| compound | symmetry | system | method | result |
|---|---|---|---|---|
| Cr2TeSe2 | Immm, No. 71 | - | DFT-r2SCAN | reflectance at 450 nm 42 %; reflectance at 550 nm 36 %; reflectance at 633 nm 36 %; reflectance at 650 nm 38 % |
| Y2Ge3 | Immm | (010) surface, ending in Ge over Y2Ge | DFT-r2SCAN | work function φ 4.18 eV |